First-principles data

PtPd3Se4 (space group P42/m, #84); hybrid DFT (HSE06); theoretical minimum direct energy gap: 0.83 eV; theoretical E_g^SOC: 0.31 eV; theoretical direct band gap with SOC: 0.75 eV
C7H7Cl2CuN7 (space group P-1, #2); r2SCAN+rVV10; theoretical minimum direct energy gap: 1.04 eV
Ti3Te2O12 (space group P-31c); hybrid DFT (HSE06); theoretical minimum direct energy gap: 3.70 eV; theoretical E_g^SOC: 3.70 eV
Si5As6O25 (space group P-1, #2); DFT (r2SCAN); theoretical minimum direct energy gap: 3.46 eV
Tc2Y2O7 (space group Fd-3m, #227); hybrid DFT (HSE06); theoretical minimum direct energy gap: 2.92 eV; theoretical E_g^SOC: 2.84 eV
scandium zirconate (Sc4Zr3O12) (space group P-1, #2); hybrid DFT (HSE06); theoretical minimum direct energy gap: 5.89 eV
Al2Mg2SrN4 (space group P4/m, #83); hybrid DFT (HSE06); theoretical minimum direct energy gap: 3.95 eV; density ρ: 3.71 g cm⁻³; ΔE vs. competing phases: -38 meV/atom
rubidium orthosilicate (Rb4SiO4) (space group P-1, #2); hybrid DFT (HSE06); theoretical minimum direct energy gap: 4.24 eV; theoretical E_g^SOC: 4.18 eV